First-principles data

At the r2SCAN+U level, Ag2MgNiF6 [Fm-3m] shows a volume of 12.2 A^3/atom.

According to r²SCAN, Sc6Ge2SbTe3 [C2/m] has a ħω_p of 2.79 eV, an rms Fermi velocity ⟨v_F²⟩^(1/2) of 5.48 ×10⁵ m/s, a ρ·λ of 35.2 ×10⁻¹⁶ Ω m², a minimum plasma frequency of 2.48 eV, a largest intraband plasma frequency of 3.04 eV and a resistivity scaling figure of merit ρλ for the best axis of 30.5 ×10⁻¹⁶ Ω m².

According to DD-RSH-CAM, substitutional magnesium on the gallium site (Mg_Ga) in GaAl2P3 [Cc, monoclinic] has a trap level E_t − E_v (0/1−) of 0.08 eV and a trap depth E_c − E_t (0/1−) of 2.36 eV.

At the optB88-vdW level, RbCuF6 [R-3m, rhombohedral] (remark: doubtful: the gap is so narrow that the bands may be inverted) shows a hole effective mass (harmonic mean over directions) of 3.954 m_e.

According to r2SCAN+rVV10, the (10-1) surface of PbSe3 [P21/m] (ending in Se over Se and Pb, from the bulk band edges) has a surface electron affinity (EA) of 4.59 eV.

At the HSE06 level, HgAlTeBr [P3m1, trigonal] shows a calculated electronic band gap of 2.69 eV.

According to r²SCAN, hexagonal tungsten disilicide [P6222, hexagonal] has a high-frequency dielectric constant of 26.1, an ionic contribution to the dielectric constant of 24.7, a n of 5.11, a Δn of 0.090, an electronic zero-frequency reflectivity R(0) of 0.453 and an α_e of 8.53 Å³ per formula unit. As measured, WSi2 (C11b, I4/mmm) has a refractive index of 1.159 (single crystal, at 193.7 nm, in the basal plane, reflectivity and ellipsometry).

According to r2SCAN+rVV10, Ga2Se3 [I41md] has a V_zz at the Ga nucleus of -5.13 ×10²¹ V/m², an asymmetry parameter η of the Ga EFG tensor of 0.43, a Ga NQCC (absolute value) of 21.2 MHz and a highest NQR transition frequency for Ga of 10.9 MHz.

According to rVV10, Ta3NbCo4Ge4 [P-43m] (+0.5% uniaxial strain along [110]) has a strain energy of 0.304 meV atom⁻¹ and a uniaxial normal stress (compression negative) of 1.224 GPa.

At the HSE06 level, the AgGeSiP3 (010) surface [Cm, monoclinic] (7.5 Å film) shows a calculated minimum direct energy gap of 0.906 eV.

At the r²SCAN level, BaGa2O4 [Cmc21] shows a maximum Pockels coefficient r_max of 1.91 pm/V, a maximum electro-optic figure of merit n³r of 11.6 pm/V and a max. EO figure of merit n³r/ε_r (ε_r parallel to the field) of 1.09 pm/V.

According to r²SCAN, the silver-gallium pair (Ag_Cd–Ga_Cd) in zinc-blende cadmium telluride has an association energy (energy cost of separating the pair) for Ag_Cd (q = -1) + Ga_Cd (q = +1) → (Ag_Cd-Ga_Cd) (q = 0) of 0.32 eV.